First-principles data

LiMgInS3 (space group Imm2) was studied in r2SCAN+rVV10, where its unit-cell volume equals 218.0 Å³ and its number of atoms in the cell equals 12. Zn2Ga2S5 (space group P-3m1) was studied in HSE06+D3, where its unit-cell volume equals 174.6 Å³ and its number of atoms in the cell equals 9. zirconium titanium oxide (Zr$_3$TiO$_8$) (space group #121) was studied in GGA-PBE, where its unit-cell volume (24 atoms) equals 273.1 Å³. Within PET-OMat-S (machine-learned potential), simple cubic Bi (space group #221) is found to have a unit-cell volume of 35.29 Å³, a number of atoms in the cell of 1 and a volume per atom of 35.29 Å³. rubidium lithium iron oxide (RbLiFe$_2$O$_4$) (space group #14) was studied in r2SCAN+U, where its unit-cell volume (32 atoms) equals 497.9 Å³. potassium nickel selenide (KNi$_2$Se$_2$) (space group #139) was studied in GGA-PBEsol, where its unit-cell volume (10 atoms) equals 191.9 Å³. Within GAM, Ir$_4$AgCu intermetallic (space group #38) is found to have a unit-cell volume of 175.9 Å³ and a number of formula units Z of 2. Within LDA, lead telluride (PbTe) (space group #194) is found to have a unit-cell volume (Z = 2) of 130.8 Å³ and a volume per atom of 32.71 Å³. Ba$_8$Ni$_2$Rh intermetallic (space group #12) was studied in r2SCAN+rVV10, where its unit-cell volume equals 1021 Å³ and its number of formula units Z equals 2. Within SevenNet-l3i5 (machine-learned potential), RbO$_3$Cl (space group #11) is found to have a unit-cell volume (10 atoms) of 208.8 Å³ and a volume per atom of 20.88 Å³. Cs2LiAgTe2 (space group P-4m2) was studied in HSE06+D3, where its unit-cell volume (6 atoms) equals 194.6 Å³. Within PBE+D3, rock-salt ScN is found to have a unit-cell volume of 89.36 Å³ and a number of formula units Z of 4. nickel thallium phosphide (Ni$_2$TlP$_2$) (space group #139) was studied in r²SCAN, where its unit-cell volume (10 atoms) equals 182.6 Å³ and its volume per atom equals 18.26 Å³. potassium copper phosphide (K$_2$CuP) (space group #63) was studied in r2SCAN+rVV10, where its unit-cell volume (Z = 4) equals 406.9 Å³. NbPtAg4 (space group P2/m) was studied in HSEsol, where its unit-cell volume equals 98.38 Å³ and its number of atoms in the cell equals 6. bismuth sulfide (Bi$_2$S$_3$) (space group #166) was studied in SevenNet-l3i5+D3(BJ) (machine-learned potential), where its unit-cell volume (hexagonal axes, 15 atoms) equals 376.9 Å³ and its volume per atom equals 25.13 Å³.